Calculated properties

Task: estimate the DD-r2SCANH with spin-orbit coupling result for SrZn₂O₃ (strontium zinc oxide) (Immm, No. 71).
Answer: computed band gap 4.00 eV

Q: What does HSE06 give for LiUVO₆ (lithium uranium vanadium oxide) (P-1, No. 2)?
A: The computed band gap is 4.13 eV.

Q: What does HSE06 give for Rb₂CmNb₂O₇ (Cmcm, No. 63)?
A: The computed band gap is 0.44 eV.

Q: What does HSE06 give for CeCrS₃ (cerium chromium sulfide) (Pnma, No. 62)?
A: The computed band gap is 0.97 eV.

Task: estimate the HSE06+D3 result for LiTlBr₂Cl₂ (Cm, No. 8).
Answer: computed band gap 2.61 eV

Task: estimate the r2SCAN result for Rh₃Sn₂Si (rhodium tin silicide) (P-62m, No. 189).
Answer: computed band gap 0.00 eV

Task: estimate the HSE06 result for CrSb₂Se₄ (C2/m, No. 12).
Answer: computed band gap 0.17 eV

Task: estimate the BEEF-vdW result for NbIr8 (I4/mmm).
Answer: computed band gap 0.00 eV

Task: estimate the optB86b-vdW result for Ti₂S₃ (titanium sulfide) (R-3m, No. 166).
Answer: computed band gap 0.00 eV

Q: What does HSE06 give for Ba₃Gd₂O₅Br₂ (I4/mmm, No. 139)?
A: The computed band gap is 4.85 eV.

Q: What does HSE06 give for C6H4N6O8Pb3 (C2/c)?
A: The computed band gap is 4.68 eV.

Task: estimate the GLLB-SC result for ordered PbZnS₁.₅Te₀.₅ (Amm2, No. 38).
Answer: computed band gap 1.18 eV